Simulation summary

crystal; symmetry; theory; result
Ga2Co4FeV; P4/mmm, no. 123; DFT-r2SCAN; cell volume V (Z = 1) 93.44 Å³
InCoY3; P-1, no. 2; DFT-r2SCAN; "unit-cell volume (10 atoms) 260.8 Å³; volume per atom 26.08 Å³"